First-principles data

compound, space group, theory, result
Ti3WRu2, P4/mmm, r2SCAN meta-GGA, unit cell volume 89.40 Å³; number of atoms in the cell 6
Zr2Te5, "C2/m, no. 12", r²SCAN+rVV10, unit cell volume (28 atoms) 905.0 Å³
Cu2In, "C2/c, no. 15", WC, cell volume V 176.5 Å³; number of atoms in the cell 12
Cs2CaYbF6, Fm-3m, DFT (PBE), cell volume (40 atoms) 790.8 Å³